First-principles data

formula	space group	method	remark	volume of the unit cell (hexagonal axes) [Å³]	number of formula units Z	volume per atom [Å³]
Zn2SbMn3O8	R-3m	PET-OMat-S (machine-learned potential)	not the ground state	510.4	3	12.15